At the DFT (r2SCAN) level, Ca₄RhBi (C2/c) shows a cell volume V (24 atoms) of 746.2 Å³ and a volume per atom of 31.09 Å³.